HgZn2Te3 in P3m1, No. 156 (shear strain of +1.2% between the [1-100] and [11-20] directions) was studied in r2SCAN, where its lowest zone-center optical phonon frequency (negative if imaginary) equals 24.08 1/cm.